DFT results

r2SCAN run on Hf1 Mg1 Sc2 [P4/mmm, no. 123] finished: minimum scandium–hafnium bond distance d_min = 3.15 angstrom, minimum scandium–magnesium bond distance d_min = 3.24 angstrom
r2SCAN+U run on Tl2NiTiO6 [C2/m] finished: minimum titanium–oxygen bond distance d_min = 1.96 angstrom, minimum nickel–oxygen bond distance d_min = 2.03 angstrom, minimum thallium–oxygen bond distance d_min = 2.10 angstrom